C9H7NO in P21/c
functional: r2SCAN+rVV10
NN H–O separation: 1.00 Å
NN C–H separation: 1.08 Å
NN C–N separation: 1.16 Å
NN C–C separation: 1.36 Å